Calculated properties

Mo5CuAl2 (P-4m2), neutral Mo-on-Cu antisite, 32-atom cell; PBEsol; density of electronic states g(E) within roughly 0.4 eV on either side of the Fermi level 0.602 states/eV per atom
UNa3Sb3Se8 (R-3m, #166); r2SCAN+rVV10; calculated VBM–CBM gap 0.8 eV
MgCu2-type Al2Ce; vdW-DF-cx; shear modulus (isotropic average) 50.0 GPa; isotropic modulus of elasticity E 123 GPa; polycrystalline Poisson's ratio ν 0.231; elastic stiffness coefficient c11 165 GPa; elastic stiffness coefficient c12 32.1 GPa; elastic stiffness coefficient c13 32.1 GPa; vs measured: Poisson's ratio 0.168
SnCuIn (F-43m, #216); HSE06; bulk modulus 64 GPa